Calculated properties

[r2SCAN+rVV10] interface between Os (0001) and berlinite-type GaPO₄ (011̄2) (remark: this method failed a lab check: a work of adhesion's change between two substrates): work of separation = 1.64 J/m², work of adhesion (at most twice the metal's surface energy) = 1.64 J/m², contact angle = 123 degrees
[HSE06 hybrid DFT] trigonal Bi₄As₂Se₃ (P3̄m1, no. 164): theoretical least direct gap = 0.83 eV, theoretical band gap with spin-orbit coupling = 0.00 eV
[PBEsol+D3] rhombohedral Al₃PO₇ (R3m, no. 160), neutral vacant aluminum site, 33-atom supercell, referenced to the pure elements (remark: doubtful: it includes the strain energy of another functional's geometry): defect formation energy = 13.12 eV
[r2SCAN meta-GGA] tetragonal CoRhNi₄Zn₂C₂ (I4/mmm, no. 139): density = 8.510 g/cm³, mean distance to the nearest neighbour = 2.029 Å, lattice constant a = 5.312 Å, lattice constant c = 7.625 Å, mean distance from the Rh site to its 2 nearest neighbours = 1.992 Å
[HISS] BaIrRhP2 (I-4m2), (100) surface, 3.9 Å film: theoretical band gap = 0.00 eV
[DFT-LDA] rhombohedral CuInSn₂O₆ (R3, no. 146), -4.5% strain along the [0001] axis, no transverse cell relaxation: density of states within about 0.2 eV of the Fermi level = 0.725 states/eV per atom
[r2SCAN+rVV10] rhombohedral Sb₂AsP (R3m, no. 160) (remark: metallic, and in good metals electrons carry most of the heat): bulk over shear modulus = 1.44, longitudinal sound speed = 3.84 km/s, transverse sound speed = 2.31 km/s, mean sound speed = 2.55 km/s, Debye temperature = 260 K, minimum lattice thermal conductivity = 0.55 W/(m K)
[r2SCAN meta-GGA] cubic Yb₄Os₆O₁₉ (I23, no. 197): energy of formation = -1.90 eV/atom
[r2SCAN shifted to the HSE06 gap] monoclinic GeSi (C2/m, no. 12): refractive index at 589 nm (along b) = 4.09, refractive index at 589 nm (nearly perpendicular to the bc plane) = 4.31, refractive index at 589 nm (at 3° from c) = 4.86
[DFT (PBEsol)] tetragonal BaLi₂Se₂ (I4/mmm, no. 139): long-wavelength refractive index (mean over directions) = 2.431
[r2SCAN with the gap of HSE06, with independent particles] orthorhombic Ti₃Sn₇O₂₀ (Cmmm, no. 65): film's extinction coefficient k at 633 nm = 0.00, film's refractive index n at 633 nm = 2.11
[DFT (PBEsol)] cubic MnRuNiAl (F4̄3m, no. 216): elastic Debye temperature = 500.2 K
[r2SCAN meta-GGA] CrAl8 (I4/mmm): nearest neighbours (Al–Al) = 2.74 Å, nearest neighbours (Cr–Al) = 2.76 Å
[WC] tetragonal Nb₂MoCu (P4/mmm, no. 123), neutral molybdenum-on-niobium antisite defect, supercell of 32 atoms: density of states within about 0.4 eV of the Fermi level = 0.759 states/eV per atom
[optB86b-vdW] Nb2Ni (Cmmm), Amm2 order: density of states within about 0.4 eV of the Fermi level = 1.106 states/eV per atom
[r2SCAN and r2SCAN+rVV10] rhombohedral CdAlAsSe (R3m, no. 160): highest polar longitudinal frequency = 377 cm-1
[r2SCAN meta-GGA] Cr₂AuC MAX phase: shear modulus = 46 GPa, Young's modulus = 124 GPa
[r2SCAN+rVV10] hexagonal VS₂ (P6̄m2, no. 187): mean electron mass = 1.80 m_e
[r2SCAN+rVV10] monoclinic CsRb₂Tl₃Br₆ (C2/m, no. 12): mean electron mass = 0.47 m_e
[r2SCAN+SOC] orthorhombic MgMn₂Se₃ (Immm, no. 71): magnetic anisotropy constant = 0.13 MJ/m³, magnetic anisotropy energy = 0.049 meV per magnetic atom
[r2SCAN meta-GGA] orthorhombic Cr₅C₄N (Amm2, no. 38), spin-orbit: if heavy: phonon-limited resistivity at 300 K along the best direction in r2SCAN, with any correction for spin-orbit coupling = 7.06 μΩ cm, ratio of the highest to the lowest resistivity by direction in r2SCAN, with any correction for spin-orbit coupling = 1.48, phonon-limited resistivity at 77 K by Ziman's formula in r2SCAN, with any correction for spin-orbit coupling = 0.18 μΩ cm, rise of the phonon-limited resistivity with temperature at 300 K in r2SCAN, with any correction for spin-orbit coupling = 0.564 % per K, Drude lifetime of the electrons at 300 K in r2SCAN, with any correction for spin-orbit coupling = 58.4 fs, plasma energy in r2SCAN, with any correction for spin-orbit coupling = 3.11 eV
[r2SCAN meta-GGA] tetragonal CaHfTiPt₂ (I4̄m2, no. 119): absorption of a small sphere in water (400 to 700 nm) = 20 μm²/μm³, absorption of a small sphere in water (700 to 1350 nm) = 7.4 μm²/μm³
[r2SCAN meta-GGA] monoclinic Zr₆C₃O₂ (C2/m, no. 12): superconducting gap = 0.033 meV, London penetration depth = 66 nm, coherence length = 2300 nm, Sommerfeld coefficient with phonon enhancement = 9.4 mJ/(K² mol of formula units), states of both spins at Fermi level = 0.27 per eV per atom, plasma energy = 3.5 eV
[DFT (PBEsol)] hexagonal MgPtGa (P6₃/mmc, no. 194): density of states within about 0.2 eV of the Fermi level = 0.304 states/eV per atom, energy relative to the I4mm structure = -64.43 meV/atom
[r2SCAN meta-GGA] hexagonal LaPdPtIn (P6̄m2, no. 187): states at Fermi level with spin-orbit coupling = 0.46 per eV per atom
[SevenNet-l3i5+D3(BJ) (machine-learned potential)] tetragonal Zn₂SnS₄ (I4̄, no. 82), fixed Zn₂SnSe₄ cell: lowest optical phonon at the zone centre (negative if imaginary) = 84.61 cm⁻¹
[r2SCAN meta-GGA] Sr2CePuN4 (P2/m): distance to the next valence band of its spin = 0.11 eV
[HSE06 hybrid DFT] triclinic Ca₄TiN₄ (P1̄, no. 2), lanthanum substitutional on calcium, atomic position 2i: 0.26, 0.77, 0.52: transition level above valence band (+1/0) = 2.29 eV, transition level below conduction band (+1/0) = 0.19 eV
[r2SCAN shifted to the HSE06 gap] monoclinic Li₃Y₂ScSe₆ (C2/m, no. 12): refractive index at long wavelengths = 2.50, electronic permittivity = 6.23, refractive index at 589 nm = 2.69, birefringence at long wavelengths = 0.118, birefringence at 589 nm = 0.170, onset of direct absorption at 1 per μm = 3.23 eV
[r2SCAN meta-GGA] cubic TiCoRhGe (F4̄3m, no. 216) (remark: metallic, and in good metals electrons carry most of the heat): bulk over shear modulus = 2.82, longitudinal sound speed = 5.82 km/s, transverse sound speed = 2.85 km/s, mean sound speed = 3.20 km/s, Debye temperature = 401 K, minimum lattice thermal conductivity = 1.1 W/(m K)
[r2SCAN+rVV10 with HSE06 band edges] AuAlSe2 (Ibam), Al vacancy: unpaired electrons (charge -1) = 0.00, unpaired electrons (charge -2) = 1, unpaired electrons (charge -3) = 0.00
[r2SCAN meta-GGA] Ir5In7 (I4mm): energy of formation = -0.20 eV/atom